Calculated properties

Crystal & Space group & Case & Theory & Remark & Result \\
\hline
rhombohedral Sb$_{2}$Te$_{3}$ (0001) on top of cubic InAs (111)A & - & - & r2SCAN+rVV10 & - & work of separation W$_{sep}$ 0.40 J/m^2; shortest interatomic distance across the interface 3.15 Å \\
FeSi-type OsSi & P213 & (201) surface & r²SCAN & - & surface energy 2.42 J/m^2 \\
LaBi$_{2}$Cu$_{2}$O$_{4}$Se$_{2}$ & I4/mmm & - & r2SCAN+rVV10 & - & DOS at E$_{F}$ 0.21 per eV per atom \\
Eu$_{2}$OI$_{2}$ & Ibam & - & r2SCAN+rVV10 & - & 5p orbital population per I atom (occupied states) 5.2; E$_{F}$-referenced center of mass of the occupied I 5p partial DOS -4.84 eV \\
V$_{2}$Ru$_{3}$Pt$_{3}$ & Pmmm & - & r²SCAN & - & elastic constant C$_{11}$ 477 GPa; elastic constant C$_{12}$ 186 GPa; elastic constant C$_{13}$ 228 GPa; elastic constant C$_{22}$ 482 GPa; elastic constant C$_{23}$ 209 GPa; elastic constant C$_{33}$ 461 GPa \\
CsPtAtO$_{6}$ & P312 & - & r²SCAN & - & shortest Pt–O bond length 1.99 Å; shortest At–O bond length 2.06 Å; shortest Cs–O bond length 3.04 Å \\
KCuHfF$_{7}$ & Cmcm & - & r²SCAN & - & heat of formation -3.25 eV/atom \\
NaAgMnBr6 & P312 & - & r2SCAN+U+rVV10 & - & convex hull distance ΔE$_{hull}$ 80 meV per atom; volumetric mass density 4.37 g cm⁻³ \\
NbSnS$_{2}$Se$_{2}$ & P$\bar{6}$m2 & - & r2SCAN+D3(BJ) & - & volumetric mass density 5.427 g cm⁻³; mean nearest-neighbour distance 2.606 Å; lattice constant a 3.525 Å; c lattice constant 12.33 Å; ⟨d⟩ from the Nb site to its 6 NNs 2.524 Å \\
monoclinic NbSb$_{2}$ (20$\bar{1}$) on trigonal SrMg$_{2}$N$_{2}$ (10$\bar{1}$1) & - & - & r2SCAN+rVV10 with HSE06 band edges & this method failed a lab check: a barrier's change between two metals on one substrate & electron Schottky barrier 1.87 eV; hole Schottky barrier 1.08 eV \\
ordered In$_{0.5}$Al$_{0.5}$P & P$\bar{4}$m2 & under biaxial strain of +1.5% in the (100) plane & PBEsol & - & strain energy per atom 4.704 meV per atom; average in-plane normal stress (+ tensile, − compressive) 2.184 GPa \\
V$_{2}$CGe(11$\bar{2}$0) surface & R3m & d$_{slab}$ = 4.4 Å & HSE12s & - & DOS within ~0.2 eV of E$_{F}$ 0.290 states/eV per atom \\
Mg2Ge2As3P & C2 & holes & HSE06 + spin-orbit coupling & - & Seebeck coefficient at 600 K and a carrier concentration of 1e+18 cm⁻³ 550 uV/K; Seebeck coefficient at 600 K and a carrier concentration of 1e+19 cm⁻³ 359 uV/K; Seebeck coefficient at 600 K and a carrier concentration of 1e+20 cm⁻³ 202 uV/K; Seebeck coefficient at 600 K and a carrier concentration of 1e+21 cm⁻³ 89 uV/K \\
CaLa$_{2}$ZrO$_{6}$ & R$\bar{3}$ & - & r²SCAN & - & magnitude of the La quadrupole coupling constant 109 MHz; highest La NQR frequency 23.4 MHz; electric field gradient V$_{zz}$ at Zr -1.88 ×10²¹ V/m²; EFG asymmetry parameter η at the Zr site 0.00; magnitude of the Zr quadrupole coupling constant 8.01 MHz; highest Zr NQR frequency 2.40 MHz \\
half-Heusler LiMgSb & - & - & r2SCAN+rVV10 & - & total magnetic moment per atom 0.00 μB/atom \\
Tl$_{3}$HgCd$_{2}$F$_{9}$ & P$\bar{3}$m1 & - & r²SCAN & - & in-plane (ab) electron effective mass 1.4 m_e; conduction-band effective mass along c 0.98 m_e \\